compound & space group & observed & functional & remark & result \\
\hline
DyMgIn & P-62m & - & DFT (r2SCAN) & metallic, and in good metals electrons carry most of the heat & Wiedemann–Franz electronic thermal conductivity at 300 K 20 W/m-K; bulk/shear modulus ratio 1.32; longitudinal sound velocity 4.24 km/s; v$_t$ 2.60 km/s; average speed of sound 2.87 km/s; characteristic Debye temperature Θ 291 K; minimum lattice contribution to the thermal conductivity 0.61 W/m-K \\
Ga$_2$Ge & C2/m & - & DFT-LDA & - & computed bandgap 0.00 eV \\
iron carbide (Fe$_3$C) & R-3c & Fe3C (cementite, Pnma): saturation moment per atom = 1.2 μB (291 K, average per Fe atom at 18 C) & DFT (r2SCAN) & - & magnetic moment 1.74 μB per atom \\
Ca$_2$Sr$_3$P$_3$ & P6$_3$/mcm & - & r2SCAN+rVV10 & - & elastic stiffness constant C$_{11}$ 109 GPa; elastic stiffness constant C$_{12}$ 38.0 GPa; elastic stiffness constant C$_{13}$ 17.4 GPa; elastic stiffness constant C$_{33}$ 67.6 GPa; elastic stiffness constant C$_{44}$ 18.7 GPa \\
C4H6N14Ni & P-1 & - & r2SCAN+rVV10 & - & effective density of states in the valence band at 300 K 3.2e+20 per cm³; E(VB) − E(VB−1) in the spin channel of the valence-band maximum 0.08 eV; absolute VBM↑–VBM↓ separation 0.33 eV \\
Pb$_2$CaSrBr$_8$ & P2/m & - & r2SCAN with spin–orbit coupling & - & spin splitting ΔE$_{VB}$ 0.00 meV; k-linear spin-splitting coefficient of the valence band 0.00 eV Å; magnitude of the conduction-band spin splitting 0.00 meV; conduction-band spin-splitting coefficient α 0.00 eV Å \\
W$_5$As$_4$ & I4/m & - & DFT (r2SCAN) & - & resistivity × MFP, worst axis 39.9 ×10⁻¹⁶ Ω m² \\
Fe$_2$CsAs$_2$ & I4/mmm & - & DFT (r2SCAN) & - & pressure derivative of the band gap -52.9 meV/GPa; computed band-gap deformation potential dE_g/d ln V 1.86 eV; computed direct-gap volume deformation potential a$_V$ 1.12 eV; slope of ln(magnetic moment) vs. ln(volume) 0.38; bulk modulus of elasticity 35.1 GPa \\
orthorhombic Cu$_3$Ge (100)/orthorhombic VB (111) & - & - & r2SCAN+rVV10 & - & ideal work of separation (W$_{sep}$) 3.18 J/m²; shortest interatomic distance across the interface 2.06 Å; Φ(film) − Φ(substrate) 0.19 eV \\
NaC4N3 & P-1 & - & DFT (r2SCAN) & - & valence-band separation E$_{v1}$ − E$_{v2}$ 0.00 eV \\
PuBr3-type DyCl$_3$ (001)/rhombohedral Ba$_3$Nb$_2$O$_8$ (01-15) & - & - & r2SCAN+rVV10 & - & ideal work of separation (W$_{sep}$) 0.908 J/m²; shortest interatomic distance across the interface 2.17 Å; dipole potential step across the interface 1.50 eV \\
CeLi$_2$NaI$_6$ & R3 & - & r2SCAN+U shifted to the HSE06 gap & - & refractive index n (λ → ∞) 1.85; high-frequency dielectric constant 3.41; index of refraction at 589 nm 1.89; birefringence in the long-wavelength limit 0.003; 589 nm birefringence 0.003; Abbe's number 32 \\